Simulation summary

Calculations on a Cl substitutional on O (ClO) in benitoite-type BaSi4O9 (12l site at (0.11, 0.44, 0.11), under the defect's most favorable growth conditions) with r2SCAN with HSE06 band edges yield a formation energy at the VBM for charge state 0 of 4.21 eV and a formation energy at the VBM for charge state -1 of 8.23 eV.
With DFT-r2SCAN, we obtain for monoclinic BeCeLaN3 (space group No. 11) a valence-band separation Ev1 − Ev2 of 0.00 eV.
Calculations on Sr3MnTi2O9 (space group P-3m1) with r2SCAN+U yield a B/G ratio of 1.52, a vl of 8.15 km/s, a transverse elastic wave velocity vt of 4.83 km/s, an average sound speed v_avg of 5.34 km/s, a Debye temperature θD of 703 K and a κ_min of 1.9 W/(m K).
Calculations on tetragonal Al3ScLa12 (space group No. 123) with DFT-r2SCAN yield an average volume per atom of 32 A^3/atom.
With DFT-r2SCAN, we obtain for Fe–Ni–B–P glass (64 at.% Fe, 18 at.% Ni, 10 at.% B and 8 at.% P) (remark: a learned potential made the glass) a constant-volume specific heat (harmonic approximation, 100 K) of 0.242 kJ/(kg K), a constant-volume specific heat (harmonic approximation, 150 K) of 0.337 kJ/(kg K), a constant-volume specific heat (harmonic approximation, 200 K) of 0.391 kJ/(kg K), a constant-volume specific heat (harmonic approximation, 250 K) of 0.423 kJ/(kg K), a constant-volume specific heat (harmonic approximation, 300 K) of 0.443 kJ/(kg K) and a constant-volume specific heat (harmonic approximation, 400 K) of 0.466 kJ/(kg K).
Calculations on tetragonal Ni2HfLa (space group No. 123) with DFT-r2SCAN yield a hyperbolic spectral bandwidth Δ(ħω) of 0.00 eV and an avg. Im ε_inter for λ from 800 to 2500 nm of 30.
With r2SCAN+rVV10, we obtain for (NH4)2MoO4 (space group C2/m) a DOS effective mass md* of the conduction band of 4.0 m_0, a conduction band effective density of states Nc at room temperature of 2e+20 cm^-3, an E_CB2 − E_CB1 of 0.02 eV, a hole mass of 7.8 m_0, a mh* (DOS) of 6.6 m_0 and an effective density of states in the valence band at room temperature of 4.3e+20 cm^-3.
With DFT-r2SCAN, we obtain for orthorhombic W2Na2O7 (space group No. 36) a piezoelectric stress coefficient e33 maximized over crystal orientation of 2.17 C/m², a hydrostatic piezoelectric strain coefficient (magnitude) of 12.3 pC/N, a largest squared thickness coupling factor of 9.3 % and a largest effective e31 of a substrate-clamped film of 2.34 C/m².
With DFT-r2SCAN, we obtain for Sr2Au3Al (space group Fmmm) a formation enthalpy of -0.7 eV atom⁻¹.
With DFT-r2SCAN, we obtain for Pd3AuBi (space group P21/m) a bare conduction-electron plasma energy Ep of 4.58 eV, a smallest principal Drude plasma energy ħω_p of 4.12 eV, a plasmonic figure of merit −ε′/ε″ at 633 nm of 0.34, a total solar absorptance of an opaque surface of 36 %, a fraction of daylight transmitted by a 10-nm-thick film of 26 % and a hyperbolic spectral bandwidth Δ(ħω) of 0.00 eV.
Calculations on Ca4Mg4Fe3H22 (space group P-43m) with DFT-r2SCAN yield an elastic constant C11 of 126 GPa, an elastic constant C12 of 35.7 GPa and an elastic constant C44 of 49.6 GPa.
With DFT-r2SCAN, we obtain for monoclinic Dy2TbNa3O6 (space group No. 12) (remark: 4f levels left out) an energy above hull (E_hull) of 12 meV per atom and a mass density of 6.49 g/cm3.
With DFT-r2SCAN, we obtain for Hf3ZrRu2 (space group P4/mmm) a bare conduction-electron plasma energy Ep of 4.09 eV, a smallest principal Drude plasma energy ħω_p of 3.35 eV, a lowest plasmon frequency of 13.57 eV, a total solar absorptance of an opaque surface of 43 %, a fraction of daylight transmitted by a 10-nm-thick film of 21 % and a hyperbolic spectral bandwidth Δ(ħω) of 0.00 eV.
Calculations on monoclinic BeHgS2 (space group No. 8) with DFT-r2SCAN yield a B/G ratio of 2.24, a vl of 4.49 km/s, a transverse elastic wave velocity vt of 2.37 km/s, an average sound speed v_avg of 2.65 km/s, a Debye temperature θD of 294 K and a κ_min of 0.71 W/(m K).
Calculations on rhombohedral ordered AlP0.5As0.5 (space group No. 160) ((10-10)-plane biaxial strain: -0.8%) with evGW0@r2SCAN yield a calculated minimum direct band gap of 3.110 eV.
Calculations on CaBiInBr6 (space group P-31c) with r2SCAN+rVV10 yield a conduction-band effective mass of 1.10 m_0.